Computed values

crystal	space group	case	method	remark	result
Hf4CO3	P4/mmm	-	r2SCAN	-	atomic volume 11.9 Å³ per atom
Ba1 O6 Ru2(10-11) surface	P-31m	outermost layer 2 O, subsurface Ru, from the bulk band edges	r2SCAN	-	surface electron affinity (EA) 4.80 eV
Cl6 Li2 Zr1	R-3	-	LDA	-	E_f -2.04 eV atom⁻¹
Ag3 Na2 O6 Os1	C2/m	-	HSE06	-	largest absolute integrated magnetization in any Os atomic sphere 0.42 μ_B
Rb3KTe2	P-4m2	-	r2SCAN	-	r2SCAN-calculated gap in the absence of spin-orbit effects 2.34 eV
Cu2 S5 W1	C2/m	-	r2SCAN	-	atomic volume 21.6 Å³ per atom
Ga1 Ir1 Pd1 Ti1	I-4m2	-	r2SCAN	-	E_f -0.79 eV atom⁻¹
Al1 Mg1 Zr8	P4/m	-	r2SCAN	-	E_f -0.09 eV atom⁻¹
As1 N1 O1 Th2	P2/m	-	HSE06	-	energy difference ΔE with respect to the P3m1 ordered configuration -0.350 meV/atom
Ba3PtAu	C2/m	-	r2SCAN	-	interband imaginary permittivity ε″ at 3 eV 6.9; interband imaginary permittivity ε″ at 5 eV 4.9
Si1 Y2 Zn5	Cmcm	-	r2SCAN	metallic, and in good metals electrons carry most of the heat	B/G ratio 1.51; longitudinal sound velocity 5.25 km s⁻¹; shear wave velocity 3.11 km s⁻¹; average elastic wave velocity v_m 3.45 km s⁻¹; θ_Debye 391 K; minimum lattice thermal conductivity 0.93 W/mK
film of Pd(001) on HfO2(111) (baddeleyite structure)	-	-	r2SCAN+rVV10	-	film–substrate separation 1.58 Å
C6H10ClNO	C2/c	-	r2SCAN+rVV10	-	effective mass of electrons 4.10 m_e
Br6 Tc1 Tl1	C2/m	-	r2SCAN+rVV10	-	m_h* (DOS) 2.0 m_e; N_v at 300 K 7.3e+19 cm^-3; splitting between the top valence band and the next same-spin band 0.28 eV
S1 Se3 Sn1 Zn2	Cm	-	PBEsol	-	bulk modulus B_0 36 GPa
Co1 Cr4 O8 Zn1	F-43m	-	r2SCAN+U and HSE06	-	maximum polar LO phonon wavenumber 716 cm-1
Fe–Co–B–P amorphous alloy (60 at.% Fe, 8 at.% Co, 20 at.% B and 12 at.% P)	-	-	r2SCAN	a learned potential made the glass	c_v (harmonic, 100 K) 0.235 J/g·K; c_v (harmonic, 150 K) 0.341 J/g·K; c_v (harmonic, 200 K) 0.408 J/g·K; c_v (harmonic, 250 K) 0.451 J/g·K; c_v (harmonic, 300 K) 0.479 J/g·K; c_v (harmonic, 400 K) 0.513 J/g·K
F-43m AlP(110) on F-43m GaAs(110)	-	-	r2SCAN+rVV10	-	work of separation 1.96 J/m2; min. cross-interface atomic distance 2.38 Å; interface dipole Δ 0.00 eV
a-SiYMgOx (Si:Y:Mg = 48:27:25)	-	-	HSE06	a learned potential made the glass	calculated electronic band gap taking tail states into account 5.625 eV
P63/mmc V2GaC(0001) on F-43m BeS(110)	-	-	r2SCAN+rVV10	this method failed a lab check: work of separation	work of separation 2.14 J/m2
Rb2NaTlAs2	Ibam	-	r2SCAN+rVV10	-	occupied As 4s band center relative to the valence band maximum -9.55 eV; 4p-projected electron count per As site in the occupied bands 4.2; occupied As 4p band center relative to the valence band maximum -1.26 eV
Al2 Co1 Cu1 Ru2 Ti2	P-4m2	-	PBEsol+DMFT	-	largest lasting magnetic moment of any d shell in the paramagnetic regime 0.224 μ_B; largest unscreened (instantaneous) d-shell local moment 1.559 μ_B; ratio of the quasiparticle effective mass to the band mass 1.230
Mn1 S5 Sb1 Sn2	Cmc21	-	r2SCAN+rVV10	-	DOS(E_F) (with SOC) 0.13 per eV per atom
Al2 Au1 Hf2	P4/mbm	-	r2SCAN	-	E_f -0.55 eV atom⁻¹
Al1 Ni1 S2	I212121	at 600 K	r2SCAN	-	κ_ph 1.9 W/mK; k_L (no isotope scattering) 1.9 W/mK; κ_ph with boundary scattering for 100 nm grains 1.4 W/mK; thermal diffusivity due to phonons 0.83 mm²/s; C_V 2.24 MJ/(m³ K); heat-capacity-weighted relative anharmonic linewidth (% of phonon frequency) 4.9
orthorhombic Sr2Si	Pnma	Ba on Sr's site, site 4c at 0.02 0.25 0.17, in the growth that favours it most	r2SCAN with HSE06 band edges	-	formation energy at the VBM for charge state 0 0.10 eV
Ba2AlBi2	Ibam	-	r2SCAN+rVV10	-	DOS(E_F) (with SOC) 0.52 per eV per atom
BaPdO(AsO4)	C2/c	-	r2SCAN	-	effective mass of holes at an angle of 16° to [10−1] 2.7 m_e; effective mass of holes at an angle of 11° to [101] 3.9 m_e; effective mass of holes in the b direction 4.0 m_e
Ag1 Ce1 Cl8 K2	P-1	-	HSE06	-	calculated direct band gap 1.66 eV
Ge3 Sb1 Te5 Tl1(11-20) surface	R3m	-	HSE06, as a correction to r2SCAN+rVV10	a learned potential puts a cut that couldn't be used 0.15 J/m² lower	surface IP_HSE06 4.60 eV; surface electron affinity χ calculated with HSE06 4.02 eV
Co1 Ga2	Fddd	-	r2SCAN	-	plasma energy ħω_p 3.89 eV; rms Fermi velocity ⟨v_F²⟩^(1/2) 4.11 ×10⁵ m/s; ρλ 14.5 ×10⁻¹⁶ Ω m²; smallest principal plasma frequency 3.31 eV; largest intraband plasma frequency 4.69 eV; ρ × λ (best axis) 11.5 ×10⁻¹⁶ Ω m²
Cu2 Hf1 Se1 Te2	C2/m	-	r2SCAN	-	occupied Te 5p band center relative to the valence band maximum -3.47 eV; 4p-projected electron count per Se site in the occupied bands 4.6; occupied Se 4p band center relative to the valence band maximum -3.61 eV